Simulation summary

Within HSE06 hybrid DFT, C7H7ClCuNO (space group P21/c) is found to have a theoretical band-gap energy of 2.43 eV.

Measurements on NaPF6 (Fm-3m) find a density of 2.369 g/cm³ (298 K). Within r2SCAN meta-GGA, sodium hexafluorophosphate (space group Fm-3m) is found to have an energy above the convex hull of 8 meV per atom, a cohesive energy E_c of 4.17 eV per atom and a crystal density of 2.39 g/cm^3.

Within HSE06 with spin–orbit coupling, electrons in NaLi3Si6 (space group Pnma) is found to have a Seebeck coefficient at 900 K and a carrier concentration of 1e+19 cm⁻³ of -195 uV/K, a Seebeck coefficient at 900 K and a carrier concentration of 1e+20 cm⁻³ of -300 uV/K and a Seebeck coefficient at 900 K and a carrier concentration of 1e+21 cm⁻³ of -122 uV/K.

the cesium barium iodide Cs5BaI6 (space group C2/m) was studied in r²SCAN+rVV10, where its formation energy per atom equals -1.69 eV per atom.

the strontium palladium copper phosphide SrPdCuP2 (space group I-4m2) was studied in r2SCAN meta-GGA, where its Cu quadrupolar coupling constant C_Q (absolute value) equals 2.35 MHz, its highest ν_NQR(Cu) equals 1.18 MHz, its electric field gradient V_zz at P equals 7.38 ×10²¹ V/m² and its EFG asymmetry (P) equals 0.06.

the zirconium tantalum carbide Zr3TaC4 (space group Pm-3m) was studied in r2SCAN meta-GGA, where its electric field gradient V_zz at Zr equals -2.02 ×10²¹ V/m², its EFG asymmetry (Zr) equals 0.00, its Zr quadrupolar coupling constant C_Q (absolute value) equals 8.58 MHz, its highest ν_NQR(Zr) equals 2.57 MHz and its electric field gradient V_zz at Ta equals 0.00 ×10²¹ V/m².

the AgVTeO5 (001) surface (space group P21/c) (terminated by 2 O, with V beneath, from the bulk band edges) was studied in HSE06 hybrid DFT, where its surface ionization potential (IP) equals 7.57 eV.

the palladium platinum gallium antimonide Pd2Pt7GaSb2 (space group Cmmm) was studied in r2SCAN meta-GGA, where its formation energy per atom equals -0.29 eV per atom.

Within r²SCAN+rVV10, cubic LaPt2(110)/orthorhombic SrTa2O6(100) (remark: this method failed a lab check: work of separation) is found to have a work of separation W_sep of 1.75 J m⁻².

Within r2SCAN meta-GGA, the silver iridium sulfide AgIr4S8 (space group C2/m) is found to have a single-crystal elastic constant C46 of 14.3 GPa.

Within r²SCAN+U, the Cs2MnV2O6Br2 (010) surface (space group Cmm2) (MnBr2-terminated, with O beneath, from the bulk band edges) is found to have a surface ionization potential (IP) of 7.30 eV.

Within r2SCAN meta-GGA, CoGe7 (space group P4/mmm) is found to have a volume per atom of 17.8 Å3/atom.

P replacing Si next to the O vacancy in hafnium orthosilicate (space group I41/amd) was studied in HSE06 hybrid DFT, where its metastable ε(3+/2+) − E_v equals 3.01 eV, its metastable E_c − ε(3+/2+) equals 4.23 eV, its metastable ε(2+/+) − E_v equals 1.68 eV, its metastable E_c − ε(2+/+) equals 5.56 eV, its metastable ε(+/0) − E_v equals 5.84 eV and its metastable E_c − ε(+/0) equals 1.40 eV.

the iridium gallium boride Ir4Ga8B (space group I41/acd) was studied in r2SCAN meta-GGA, where its lightness in the CIE L*a*b* color space equals 75, its a* coordinate in CIELAB color space equals -1, its yellowness (b*) equals 1 and its CIELAB chroma equals 1.

GeSnC (space group I41md) was studied in HSE06 hybrid DFT (remark: doubtful: it relaxed to a cell whose proportions differ from the given one's by over 8%), where its theoretical band-gap energy equals 0.00 eV.

the barium neptunium sulfide Ba2NpS4 (space group Pbam) was studied in r²SCAN+rVV10 shifted to the HSE06 gap, where its real part of the refractive index for E ∥ a at 589 nm equals 2.31, its n_b(589 nm) equals 2.35 and its real part of the refractive index for E ∥ c at 589 nm equals 2.46.

Within HSE06 hybrid DFT, a disordered solid solution of InSb0.244As0.756 (space group F-43m) is found to have a theoretical band-gap energy (incl. SOC) of 0.16 eV and a theoretical band-gap bowing of 0.63 eV.

InSbV2O8 (space group P2) was studied in WC, where its theoretical band-gap energy equals 2.15 eV.

Within r2SCAN meta-GGA, W4Cr5 (space group I4/mmm) is found to have a N(E) within ~0.2 eV of E_F of 0.517 states/eV per atom.

Within the study of a defect in DD-RSH-CAM (on r²SCAN+rVV10's structures), F in an interstitial position in Al2SbAs (space group P-4m2) is found to have a DD-RSH-CAM acceptor transition level of the defect relative to the valence band maximum of 0.50 eV and a min(E_T − E_V, E_C − E_T) for the deepest defect level in DD-RSH-CAM of 0.50 eV.

Within r²SCAN with HSE06 band edges, the Sr vacancy in strontium indium niobium oxide Sr2InNbO6 (space group P21/c) (growth conditions giving the lowest defect formation energy) is found to have a charge-state +2 formation energy (E_F at the VB maximum) of 1.96 eV, a charge-state +1 formation energy (E_F at the VB maximum) of 2.81 eV, a charge-state -1 formation energy (E_F at the VB maximum) of 4.91 eV and a charge-state -2 formation energy (E_F at the VB maximum) of 6.21 eV.

hexagonal Co(0001)/tetragonal AgYTe2(101) was studied in r²SCAN+rVV10, where its shortest interatomic distance across the interface equals 2.58 Å and its interfacial dipole energy equals 0.334 eV.

Pt2GaSb (space group P-6m2) was studied in r2SCAN meta-GGA, where its 5s-projected electron count per Sb site in the occupied bands equals 1.6, its occupied Sb 5s band center relative to the Fermi level equals -10.06 eV, its 5p-projected electron count per Sb site in the occupied bands equals 3.1 and its occupied Sb 5p band center relative to the Fermi level equals -4.44 eV.

the silver indium zirconium telluride AgInZrTe4 (space group P1) was studied in r²SCAN+rVV10, where its crystal density equals 6.06 g/cm^3, its ΔE vs. competing phases equals 51 meV per atom, its cohesive energy E_c equals 3.70 eV per atom and its total DOS at the Fermi energy equals 0.06 per eV per atom.